According to PBEsol, MoPd₅ (P6̄2m, #189) has a stiffness matrix element C33 of 398.6 GPa, a stiffness matrix element C44 of 40.42 GPa, a ν_VRH of 0.370, a polycrystalline longitudinal sound velocity of 5.149 km s⁻¹, an isotropic aggregate VS of 2.337 km s⁻¹ and a Debye temperature from elastic constants of 321.5 K.